First-principles data

When Ba2Mn2OSe2F2 (I4/mmm, #139) is calculated with DFT (r2SCAN), the % change in a per 1% change in cell volume is 0.20 and the percentage change in lattice constant c for a volume change of 1% is 0.60.

When TbSb3S6 (P21/m, #11) is calculated with r²SCAN+rVV10 shifted to the HSE06 gap, the long-wavelength refractive index is 3.02, the high-frequency dielectric constant is 9.11, the 589 nm refractive index is 3.47, the birefringence Δn at long wavelengths is 0.270, the optical anisotropy Δn (589 nm) is 0.422 and the direct absorption onset at α = 1 μm⁻¹ is 2.00 eV.

We ran DFT (r2SCAN) on Zr6C2O3N (C2/m, #12) and found that its spectral width of the hyperbolic regime is 0.60 eV and its mean imaginary part of the interband dielectric function from 800 to 2500 nm is 18.

When Pd2CuSn (Fm-3m) is calculated with DFT (r2SCAN), the average Bader volume of Pd is 16.9 Å^3, the average Bader volume of Cu is 11.9 Å^3 and the average Bader volume of Sn is 15.8 Å^3.